Calculations on monoclinic BaLaNiSbO6 (Cm) with M08-SO (remark: another spin order may be lower) yield a total magnetic moment of 2.0 μB/formula unit.
With r2SCAN meta-GGA, we obtain for tetragonal Re5Al8 (I4/mmm) (remark: the magnetic order is undecided) a net moment of 2.07 μB/formula unit.
Calculations on orthorhombic NiPt3O6 (Pbam) with r2SCAN+U yield a magnetic moment of 0.00 μB/formula unit.
With r2SCAN+rVV10, we obtain for hexagonal CsPd3Pb5 (P6/mmm) a magnetic moment per formula unit of 0.00 μB.
With r2SCAN+rVV10, we obtain for hexagonal CoCl (P63/mmc) a total magnetic moment per formula unit of 0.00 μB.
Calculations on rhombohedral Ti5Mo2C3N4 (R-3m) with r2SCAN meta-GGA yield a total magnetic moment of 0.00 μB/formula unit.
Calculations on Y4HfN5 (Immm) with r2SCAN meta-GGA yield a magnetic moment of 0.00 μB per formula unit.
With r2SCAN meta-GGA, we obtain for tetragonal KBa2Nb3O10 (I-4m2) a magnetic moment of 0.00 μB per formula unit.
With HSE06@PBE, we obtain for rhombohedral Sr2LaRuO6 (R-3) (remark: other calculations of this phase find no net moment) a magnetic moment per formula unit of 3.0 μB.
With r2SCAN meta-GGA, we obtain for orthorhombic Ti2Nb4ReBi (Pmmm) a total magnetic moment per formula unit of 0.00 μB.
Calculations on NaSbTeO6 (P-31c) with r2SCAN meta-GGA yield a magnetic moment of 0.00 μB per formula unit.
Calculations on rhombohedral InSi6 (R3) with r2SCAN meta-GGA yield a magnetic moment of 0.00 μB/formula unit.
Calculations on CoAg3Au3In5 (P3m1) with PBEsol+SOC (remark: another spin order may be lower) yield a total magnetic moment of 1.62 μB per formula unit.
With DFT-LDA, we obtain for LaCrSi2 (Cmcm) (remark: not the ground state) a net moment of 1.30 μB/formula unit.
Calculations on Cs3Tl3As2 (R-3m) with r2SCAN+rVV10 yield a total spin moment of 2.02 μB/formula unit.
Calculations on monoclinic Zn2MnCr3O8 (C2) with r2SCAN meta-GGA yield a magnetic moment of 0.00 μB per formula unit.
With r2SCAN+rVV10, we obtain for MgZr2SnO6 (P21/m) a net magnetic moment of 0.00 μB per formula unit.
Calculations on SmVO4 (I41/amd) with HSE06 hybrid DFT (remark: 4f moments left out) yield a net moment m per formula unit of 0.00 μ_B.
With GGA-PBE, we obtain for hexagonal Nb3Co3Ge2Si (P-62m) (remark: doubtful; another spin order may be lower) a magnetic moment per formula unit of 1.45 μB.
With r2SCAN meta-GGA, we obtain for Pb3ZrTi2O9 (Pmm2) a magnetic moment per formula unit of 0.00 μB.
With HSE06 hybrid DFT, we obtain for tetragonal NaAgF4 (I4/mcm) a magnetic moment of 0.00 μB/formula unit.
Calculations on rhombohedral LaRu2FeO6 (R3) with LDA+U (remark: doubtful; another spin order may be lower) yield a net moment m per formula unit of 3.21 μ_B.
With r2SCAN meta-GGA, we obtain for monoclinic Fe5Ni2 (C2/m) a total magnetic moment of 15.77 μB per formula unit.
Calculations on cubic Cs2KNiF6 (Fm-3m) with HSE06 hybrid DFT yield a net moment m per formula unit of 1.0 μ_B.